Calculated properties

With HSE06, we obtain for the carbon-aluminum pair (C_i–Al_Si) in 4H-SiC a metastable triple donor level (+2/+3) above Ev of 0.37 eV and a metastable triple donor level (+2/+3) below Ec of 2.77 eV.
With r2SCAN, we obtain for calcium on the zirconium site in monoclinic ZrO2 in No. 14 a metastable double acceptor level (-2/-1) above Ev of 0.23 eV.
With HSE06, we obtain for the vacancy-indium pair (V_O–In_Hf) in monoclinic HfO2 in No. 14 a metastable donor level (0/+1) above Ev of 3.78 eV, a metastable donor level (0/+1) below Ec of 1.91 eV, a metastable acceptor level (-1/0) above Ev of 3.26 eV and a metastable acceptor level (-1/0) below Ec of 2.43 eV.
Calculations on F on O's site next to a vacancy of Sn in rutile SnO2 in P42/mnm with HSE06 (remark: the host may rearrange around F_O–v_Sn(0); F_O–v_Sn can rearrange into a lower defect) yield a metastable acceptor level (-1/0) above Ev of 2.19 eV and a metastable acceptor level (-1/0) below Ec of 0.65 eV.
Calculations on oxygen on the nitrogen site in beta-Si3N4 in No. 176 with PBE0 (remark: the host may rearrange around O_N(-1)) yield a metastable acceptor level (-1/0) above Ev of 4.14 eV.
With r2SCAN, we obtain for the strontium-aluminum pair (Sr_Hf–Al_Hf) in ordered Hf0.5Zr0.5O2 in No. 7 (modeled as an ordered alloy) (remark: the host may rearrange around Al_Hf–Sr_Hf(-1)) a metastable double acceptor level (-2/-1) above Ev of 1.18 eV.
Calculations on the vacancy-silver pair (V_S–Ag_Zn) in cubic ZnS with HSE06 yield a metastable donor level (0/+1) above Ev of 2.09 eV, a metastable donor level (0/+1) below Ec of 1.28 eV, a metastable acceptor level (-1/0) above Ev of 1.01 eV and a metastable acceptor level (-1/0) below Ec of 2.36 eV.
With r2SCAN, we obtain for the chlorine-chlorine pair (Cl_Te–Cl_Te) in zinc-blende CdTe in No. 216 (remark: the host may rearrange around Cl_Te–Cl_Te(0)) a metastable donor level (0/+1) above Ev of 0.75 eV.
With r2SCAN, we obtain for the carbon-arsenic pair (C_Ga–As_N) in α-GaN (remark: As_N–C_Ga(+5) may not be converged; As_N–C_Ga can rearrange into a lower defect) a metastable transition level (+4/+5) above Ev of -0.11 eV.
With HSE06, we obtain for the gallium-copper pair (Ga_As–Cu_Ga) in zinc-blende GaAs (remark: Cu_Ga–Ga_As(+2) can rearrange into a lower defect; Cu_Ga–Ga_As can rearrange into a lower defect) a metastable double donor level (+1/+2) above Ev of 0.70 eV and a metastable double donor level (+1/+2) below Ec of 0.65 eV.
Calculations on the hafnium-carbon pair (Hf_In–C_O) in cubic In2O3 with r2SCAN (remark: C_O–Hf_In(+7) may not be converged) yield a metastable transition level (+6/+7) above Ev of 0.42 eV.
With HSE06, we obtain for the vacancy-lithium pair (V_Ga–Li_Zn) in monoclinic ZnGaInO4 in No. 10 (modeled as an ordered alloy) (remark: Li_Zn–v_Ga(-3) can rearrange into a lower defect; Li_Zn–v_Ga can rearrange into a lower defect) a metastable triple acceptor level (-3/-2) above Ev of 1.87 eV and a metastable triple acceptor level (-3/-2) below Ec of 1.11 eV.
Calculations on S on O's site next to interstitial Ga in beta-Ga2O3 in C2/m with HSE06 (remark: S_O–Ga_i(+7) may not be converged) yield a metastable transition level (+6/+7) above Ev of 1.38 eV and a metastable transition level (+6/+7) below Ec of 2.81 eV.
Calculations on a silicon vacancy in sinoite (Si2N2O) with r2SCAN (remark: the host may rearrange around v_Si(-2); v_Si can rearrange into a lower defect) yield a metastable double acceptor level (-2/-1) above Ev of 1.78 eV.
Calculations on the boron-boron pair (B_Al–B_Al) in w-AlN with HSE06 (remark: some electrons of B_Al–B_Al(-2) may be the host's own) yield a metastable double acceptor level (-2/-1) above Ev of 4.74 eV and a metastable double acceptor level (-2/-1) below Ec of 0.86 eV.